DFT results

Task: estimate the r2SCAN+rVV10 result for Ba<sub>3</sub>GaS<sub>4</sub>Cl (Pnma).
Answer: unit-cell volume (36 atoms) 987.1 Å³

Task: estimate the MACE-MPA-0 (machine-learned potential) result for TaSbSe<sub>5</sub> (I4mm).
Answer: unit cell volume (Z = 2) 663.0 Å³

Task: estimate the r²SCAN result for PbGe<sub>2</sub>F<sub>10</sub> (P-1).
Answer: cell volume V (13 atoms) 168.2 Å³

Q: What does GGA-PBE give for Ga<sub>2</sub>Al<sub>2</sub>PAs<sub>3</sub> (R3m)?
A: The unit cell volume (hexagonal axes) is 549.2 Å³, the number of formula units Z is 3 and the volume per atom is 22.88 Å³.